First-principles data

[r²SCAN+U] MnTiO4 (Pmn21, No. 31): magnetic moment = 0.00 μB per formula unit
[r²SCAN+rVV10] NaGa(SO4)2 (C2/m, No. 12): magnetic moment = 0.00 μB per formula unit
[r2SCAN] La2HgO2 (I4/mmm, No. 139): magnetic moment = 0.00 μB per formula unit
[r2SCAN] Ag2MnWO6 (Fm-3m, No. 225): magnetic moment = 0.00 μB per formula unit
[r2SCAN] AcFeCoB2 (I-4m2, No. 119): magnetic moment = 0.22 μB per formula unit
[PBEsol] Mg2Cd3Co3O8 (Pm, No. 6) (remark: not the ground state): magnetic moment = 9.16 μB per formula unit
[optB86b-vdW] NaBaP (P-62m, No. 189): magnetic moment = 0.00 μB per formula unit
[rev-vdW-DF2] 1T-niobium diselenide (P-3m1, No. 164): magnetic moment = 0.00 μB per formula unit
[r2SCAN] Ti3WN6 (R-3m, No. 166): magnetic moment = 0.00 μB per formula unit
[HSE06] Ca3MoO6 (R-3, No. 148): magnetic moment = 0.00 μB per formula unit
[r²SCAN+rVV10] SrGeSe2 (Cc, No. 9): magnetic moment = 0.00 μB per formula unit
[PBE] hexagonal cesium tetrafluoroaluminate: magnetic moment = 0.00 μB per formula unit
[SCAN] hexagonal cerous oxide (remark: in its own antiferromagnetic order): magnetic moment = 0.00 μB per formula unit
[r²SCAN+rVV10] Er2MgS4 (Fd-3m, No. 227) (remark: 4f moments left out): magnetic moment = 0.00 μB per formula unit
[r2SCAN] LiCuW4O12 (Immm, No. 71): magnetic moment = 0.00 μB per formula unit
[r2SCAN] Sr2Mn2As2O (Pccm, No. 49): magnetic moment = 0.00 μB per formula unit